Computed values

BaCu2O2 (I41/amd) by r2SCAN+U => volume of the unit cell (Z = 4) 328.8 Å³